DFT results

Formula & Symmetry & Functional & Result \\
\hline
sodium monouranate & C2/m, monoclinic & r²SCAN+rVV10 & volume of the unit cell 221.6 Å³; number of atoms in the cell 14 \\
AlCuNb & Imma, orthorhombic & r²SCAN+rVV10 & volume of the unit cell (12 atoms) 172.8 Å³ \\